Simulation summary

triclinic TlPuH2Br8 [P-1, #2] was studied in r2SCAN+rVV10, where its ΔEf equals -0.86 eV atom⁻¹.